First-principles data

CuAlGeSiAs₄ (#82), wavelength: 193
functional: DFT-HSE06
HSE06 refractive index at 193 nm: 1.78
optical birefringence at a wavelength of 193 nm based on the HSE06 electronic structure: 0.035